Computed values

r2SCAN+rVV10 predicts that NdGdH2Cl4 [P-6m2] (remark: 4f levels left out) has a hull distance of 4 meV/atom, a crystallographic density Dx of 4.46 g/cm^3 and a net magnetic moment excluding Nd 4f moments of 0.00 μB per formula unit.

DFT (r2SCAN) predicts that ScAgCd2 [Fm-3m] has an E_f of -0.21 eV/atom.

DFT (r2SCAN) gives Sc2S3 [R-3c] a bulk elastic modulus of 88 GPa.

DFT (LDA) gives Pt2AuCu3 [P4/mmm] a lowest ω_opt(Γ) (< 0 if imaginary) of 92.14 1/cm.

PBEsol+SOC predicts that FePt4Zn [P4/mmm] has an electronic density of states near the Fermi level (within about 0.2 eV) of 0.647 states/eV per atom, a largest local magnetic moment (spin contribution) of 2.878 μB and a max. abs. orbital moment on a single atom of 0.051 μB.

DFT (PBEsol) predicts that ordered LiO4I0.5Br0.5 [I-4m2] (remark: doubtful) has a mh* (harmonic average over directions) of 3.518 mₑ.

r2SCAN+D3(BJ) gives NaLaHfO4 [P4/nmm] a lowest ω_opt(Γ) (< 0 if imaginary) of -67.26 1/cm, an average high-frequency dielectric constant of 3.711, a n∞ (orientational average) of 1.927 and an optical birefringence (extraordinary minus ordinary) of -0.037.

r2SCAN+rVV10 predicts that Th5GeSb4 [I4/m] has a bare intraband plasma frequency ħω_p of 4.04 eV, a minimum Drude plasma frequency over polarization directions of 3.90 eV, a lowest plasmon energy of 1.22 eV, a width of the transparent region above the plasmon frequency of 0.00 eV, a solar absorptance αs (opaque) of 57 % and a T_lum (film thickness 10 nm) of 41 %.

r2SCAN+rVV10 gives C2H8AgN2O4Re [P-1] a C44 of 16.3 GPa, a C55 of 7.5 GPa, a C66 of 7.4 GPa, a C14 of -1.7 GPa, a C15 of -1.5 GPa and a C16 of 4.7 GPa.

HSE06+SOC predicts that positive charge carriers (holes) in SrZrSe3 [Pnma] has an absolute Seebeck coefficient S(T = 600 K) at doping level N = 1e+18 cm⁻³ of 484 μV/K, an absolute Seebeck coefficient S(T = 600 K) at doping level N = 1e+19 cm⁻³ of 292 μV/K, an absolute Seebeck coefficient S(T = 600 K) at doping level N = 1e+20 cm⁻³ of 130 μV/K and an absolute Seebeck coefficient S(T = 600 K) at doping level N = 1e+21 cm⁻³ of 46 μV/K.

DFT (r2SCAN) predicts that MoIn2SbO8 [Cmmm] has an electron band mass of 0.69 mₑ.

DFT (r2SCAN) predicts that CsSbF4 [Pbam] has a VB1–VB2 splitting of 0.00 eV.

HSE06+D3 gives GaAlS3 [Cmc21] ((010) plane strained biaxially by -0.75%) a calculated smallest direct gap of 3.825 eV, a strain energy per atom of 1.406 meV/atom and an avg. in-plane stress (+ = tension) of -1.446 GPa.

DFT (r2SCAN) gives Cu2MgP2S6 [R3] a magnetic moment of 0.00 μ_B/atom.

r2SCAN with HSE06 band edges gives the point defect O_i in wolframite-type GaTaO4 a zero-phonon line for hole capture in charge state -2 of 2.70 eV, an E_rel (h⁺ capture at q = -2) of 1.23 eV, a free-to-bound emission peak (radiative hole capture, initial q = -2) of 1.48 eV and a FWHM at 300 K of the luminescence from hole capture by a centre of charge -2 of 0.64 eV.

DFT (r2SCAN) predicts that RaNb2O6 [C2221] has a bulk elastic modulus of 99 GPa.

r2SCAN, without spin-orbit coupling, over all directions predicts that perovskite BiRhO3 has an electron band mass of 1.99 mₑ.

hybrid DFT (HSE06) gives CsFeAsF6 [C2] a calculated energy band gap of 4.07 eV.

DFT (r2SCAN) gives Rb2Bi2Ga2O7 [P-3m1] an EFG Vzz (Rb) of 2.17 ×10²¹ V/m², an asymmetry parameter η of the Rb EFG tensor of 0.00, an absolute value of eQV_zz/h at the rubidium nucleus of 7.00 MHz, a highest pure quadrupole resonance frequency of rubidium of 3.50 MHz, an EFG Vzz (Bi) of -53.6 ×10²¹ V/m² and an asymmetry parameter η of the Bi EFG tensor of 0.00.

HSE06+SOC gives positive charge carriers (holes) in Rb2Pb(SeO4)2 [R-3m] an absolute Seebeck coefficient S(T = 900 K) at doping level N = 1e+18 cm⁻³ of 789 μV/K, an absolute Seebeck coefficient S(T = 900 K) at doping level N = 1e+19 cm⁻³ of 590 μV/K, an absolute Seebeck coefficient S(T = 900 K) at doping level N = 1e+20 cm⁻³ of 392 μV/K and an absolute Seebeck coefficient S(T = 900 K) at doping level N = 1e+21 cm⁻³ of 189 μV/K.

r2SCAN+rVV10 shifted to the HSE06 gap predicts that CsPuGeS4 [P-1] has a refractive index at 31° from [001] at a wavelength of 589 nm of 2.10, a n(589 nm) at 18° from the b axis of 2.19 and an index of refraction at 8° to the a-axis for a wavelength of 589 nm of 2.24.

DFT (PBEsol) predicts that ordered Cd0.5Hg0.25Mg0.25Te [Pmm2] has a mh* (harmonic average over directions) of 0.162 mₑ, a Voigt–Reuss–Hill shear modulus of 13.40 GPa, a polycrystalline Young's modulus (Hill) of 36.16 GPa, a Hill-averaged Poisson ratio of 0.349 and an aggregate compressional wave velocity VP of 3.142 km/s.

hybrid DFT (HSE06) gives ScTiNi4Al2 [P4/mmm] an electronic density of states near the Fermi level (within about 0.2 eV) of 0.412 states/eV per atom.

hybrid DFT (HSE06) predicts that Ti3Fe4Ga [P4/mmm] (+4.5% biaxial strain in the (001) plane) has a calculated energy band gap of 0.00 eV.

DFT (PBEsol) gives Y2Fe4Si3Ge [Amm2] (-1.2% biaxial strain in the (001) plane) a lowest ω_opt(Γ) (< 0 if imaginary) of 105.8 1/cm.

r2SCAN+rVV10 with HSE06 band edges gives N on S's site in Pt2SnS6 [C2/m] (site 4i at 0.33 0 0.9) a number of unpaired electrons per defect of charge 0 of 1 and a number of unpaired electrons per defect of charge -1 of 0.00.

DFT (PBEsol) gives Co6Al2BC [R-3m] an atomic volume of 10.1 A^3/atom.

PBE0 predicts that the (Sr_La–Zr_La) defect complex in hexagonal La2O3 [P-3m1] (remark: the host may rearrange around Sr_La–Zr_La(+1)) has a binding energy (positive if bound) for Sr_La^{0} + Zr_La^{+1} -> (Sr_La-Zr_La)^{+1} of 0.48 eV.

DFT (r2SCAN) predicts that MgZrZnGa [Pmmm] has a volume-specific absorption cross-section σ_abs/V of a small sphere in H₂O (400–700 nm) of 14 μm²/μm³ and a volume-specific absorption cross-section σ_abs/V of a small sphere in H₂O (700–1350 nm) of 6.5 μm²/μm³.

r2SCAN+rVV10 predicts that BaPtBiSb [Cmcm] has a reflectance at 450 nm of 41 %, a reflectance at 550 nm of 44 %, a reflectance at 633 nm of 49 % and a reflectance at 650 nm of 49 %.

r2SCAN+U+rVV10 predicts that TlCeVCl6 [P-31c] has an electron density-of-states effective mass of 36 mₑ, a conduction band effective density of states Nc at 300 K of 5.5e+21 cm^-3, an E(next same-spin CB) − E(lowest CB) of 0.00 eV, a hole DOS effective mass of 26 mₑ, a Nv at 300 K of 3.4e+21 cm^-3 and a splitting between the top valence band and the next same-spin band of 0.00 eV.

r2SCAN+U predicts that Sr4NiRe2O12 [R-3m] has a Nv at 300 K of 8e+20 cm^-3, a splitting between the top valence band and the next same-spin band of 0.00 eV and a ΔE to VB top of opposite spin of 0.08 eV.